We ran LDA on vulcanite CuTe and found that its volume of the unit cell (Z = 2) is 88.22 Å³.

We ran r2SCAN on CuBeP in P4/nmm, no. 129 and found that its unit cell volume (Z = 2) is 74.82 Å³.

When β-Bi₂Mo₂O₉ is calculated with r2SCAN, the unit cell volume is 1543 Å³, the number of formula units Z is 8 and the volume per atom is 14.84 Å³.

We ran vdW-DF3-opt2 on rhombohedral LaOF in R-3m and found that its unit cell volume (hexagonal axes) is 284.2 Å³ and its number of atoms in the cell is 18.

When tetragonal Mn2RhSn in I-4m2 is calculated with r2SCAN, the unit cell volume (8 atoms) is 125.9 Å³.

We ran PET-MAD-S 1.6 (machine-learned potential) on GaAlO₃ in Cm, no. 8 and found that its cell volume V (Z = 4) is 198.8 Å³ and its volume per atom is 9.939 Å³.

We ran r2SCAN on NaHg₂In₂ in I4/mmm, no. 139 and found that its cell volume (10 atoms) is 270.5 Å³ and its volume per atom is 27.05 Å³.

When Ca8AgIn2 in C2/m is calculated with r2SCAN, the conventional cell volume is 727.1 Å³ and the number of atoms in the cell is 22.